First-principles data

1. Mg5InGa6Al3Te20 (C2): the study of doping limits (r²SCAN, against HSE06's band edges) depth of the n-type pinning level below the bottom of the conduction band 0.64 eV, p-type doping limit above the VBM 0.85 eV, lesser of the p-type doping limit above E$_{V}$ and the n-type doping limit below E$_{C}$ 0.64 eV
2. K$_{2}$Mg$_{3}$Cl$_{8}$ (C2/m, no. 12): r²SCAN+rVV10 mean atomic volume 26.0 Å³/atom
3. CuMg2InS4 (I-42m), Al on Mg's site, in the growth that favours it most: r²SCAN with HSE06 band edges (remark: further charges may be stable) ΔE$_{f}$(q = +1) with the Fermi energy at the VBM -1.20 eV, ΔE$_{f}$(q = -1) with the Fermi energy at the VBM 4.04 eV
4. C8H8O4Zn (P-1), electrons: r²SCAN+SOC S (300 K, doping 1e+18 cm⁻³) -557 μV/K, S (300 K, doping 1e+19 cm⁻³) -359 μV/K, S (300 K, doping 1e+20 cm⁻³) -170 μV/K, S (300 K, doping 1e+21 cm⁻³) -23 μV/K
5. Y2Pt2Cu (Immm): r2SCAN volume-specific absorption cross-section σ$_{abs}$/V of a small sphere in H₂O (400–700 nm) 19 μm²/μm³, volume-specific absorption cross-section σ$_{abs}$/V of a small sphere in H₂O (700–1350 nm) 6.0 μm²/μm³
6. CuTiS$_{2}$ (R3m, no. 160): r²SCAN+rVV10 density ρ 4.52 g cm⁻³, energy above the convex hull of competing phases 72 meV atom⁻¹, cohesion energy 4.93 eV per atom, DOS at E$_{F}$ 0.45 per eV per atom
7. Na$_{2}$Cd$_{3}$Se$_{2}$S$_{4}$ (C2, no. 5): r²SCAN+rVV10 mean atomic volume 24.1 Å³/atom
8. VPdAu (I4mm): r2SCAN unscreened Drude plasma frequency ħω_p 2.95 eV, minimum principal-axis bare plasma energy ħω_p,min 2.85 eV, solar energy absorption of an opaque layer 38 %, light transmittance τ$_{v}$ of a 10 nm layer 21 %, hyperbolic spectral bandwidth Δ(ħω) 0.00 eV, average interband ε₂ between 800 and 2500 nm 52